First-principles data

We ran GGA-PBEsol on dhcp Co (P63/mmc) and found that its unit-cell volume (4 atoms) is 41.38 Å³ and its volume per atom is 10.34 Å³. We ran r²SCAN+U on CrO2Rb (R-3m) and found that its unit-cell volume (hexagonal axes, 12 atoms) is 156.5 Å³. When GaIn3SSe3 (P3m1) is calculated with LDA, the unit-cell volume is 209.3 Å³ and the number of atoms in the cell is 8. We ran HSE on Hf2N4RuZr (P-6m2) and found that its unit-cell volume (8 atoms) is 90.32 Å³. We ran r²SCAN on CdHgTe4Zn2 (I-42m) and found that its unit-cell volume is 509.0 Å³ and its number of atoms in the cell is 16. When Ba3GeO3S2 (R3m) is calculated with r²SCAN, the unit-cell volume (hexagonal axes) is 655.4 Å³, the number of atoms in the cell is 27 and the volume per atom is 24.28 Å³. When cubic SrSnO3 (Pm-3m) is calculated with r²SCAN, the unit-cell volume (Z = 1) is 67.10 Å³ and the volume per atom is 13.42 Å³. When LaPd4Y (F-43m) is calculated with r²SCAN, the unit-cell volume is 464.9 Å³ and the number of atoms in the cell is 24. We ran GGA-PBEsol on Cu2NiO3 (Pmmn) (remark: not the ground state; doubtful) and found that its unit-cell volume is 115.8 Å³, its number of formula units Z is 2 and its volume per atom is 9.651 Å³. When titanium trialuminide (TiAl3) (Pmm2) is calculated with GGA-PBE, the unit-cell volume (4 atoms) is 64.98 Å³. We ran GGA-PBE on sodium niobate (NaNbO3) (R3m) and found that its unit-cell volume (hexagonal axes) is 191.5 Å³ and its number of formula units Z is 3. We ran r²SCAN on Mg2O7STe (P1) and found that its unit-cell volume (Z = 1) is 151.5 Å³. When ordered Ta0.5Nb0.5P (Imm2) is calculated with LAK, the unit-cell volume is 389.2 Å³ and the number of atoms in the cell is 24. When AgCo4Ir (P3m1) is calculated with MACE-MPA-0 (machine-learned potential), the unit-cell volume (Z = 1) is 77.18 Å³. When BrCsF (I4/mmm) is calculated with LDA, the unit-cell volume is 330.9 Å³, the number of formula units Z is 4 and the volume per atom is 27.58 Å³. We ran r²SCAN on O3Sr4 (I-43m) and found that its unit-cell volume (Z = 8) is 1190 Å³. When O2Y (C2/m) is calculated with GGA-PBEsol, the unit-cell volume (12 atoms) is 151.6 Å³. When magnesium aluminate (MgAl2O4) (Imma) is calculated with GGA-PBEsol, the unit-cell volume (28 atoms) is 261.6 Å³ and the volume per atom is 9.341 Å³. We ran r²SCAN on PbGe7 (P-4m2) and found that its unit-cell volume (Z = 1) is 199.1 Å³. When D022 HfAl3 (I4/mmm) is calculated with GGA-PBE, the unit-cell volume (8 atoms) is 138.8 Å³. When Hf11Nb5N16 (I4mm) is calculated with r²SCAN, the unit-cell volume (64 atoms) is 728.3 Å³. We ran GGA-PBE on O10Ta3V (Pm) and found that its unit-cell volume (14 atoms) is 192.2 Å³. When AlCsHSb (R3m) is calculated with r²SCAN+rVV10, the unit-cell volume (hexagonal axes, Z = 3) is 347.0 Å³ and the volume per atom is 28.92 Å³. We ran r²SCAN on B2BeN4Si (I-4) and found that its unit-cell volume (16 atoms) is 112.2 Å³. We ran r²SCAN on Na4O5W (P-1) and found that its unit-cell volume is 237.4 Å³, its number of atoms in the cell is 20 and its volume per atom is 11.87 Å³. When manganese chloride (MnCl2) (P2/m) is calculated with r²SCAN+U, the unit-cell volume (Z = 6) is 412.7 Å³. We ran r²SCAN on sodium orthoborate (Na3BO3) (P6_3/m) and found that its unit-cell volume (Z = 2) is 168.8 Å³ and its volume per atom is 12.06 Å³. We ran GGA-PBEsol on AlB2-type manganese diboride and found that its unit-cell volume is 22.26 Å³ and its number of formula units Z is 1. We ran r²SCAN on Al3Os2 (I4/mmm) and found that its unit-cell volume is 136.7 Å³, its number of formula units Z is 2 and its volume per atom is 13.67 Å³. We ran PET-OMat-S (machine-learned potential) on Mg2ScZn (P4mm) and found that its unit-cell volume (Z = 1) is 82.96 Å³. We ran GGA-PBEsol on Fe3MnNi (R3m) (remark: doubtful) and found that its unit-cell volume (hexagonal axes) is 152.7 Å³ and its number of atoms in the cell is 15. We ran r²SCAN on C2MoTa (P4/mmm) and found that its unit-cell volume is 42.98 Å³, its number of atoms in the cell is 4 and its volume per atom is 10.75 Å³.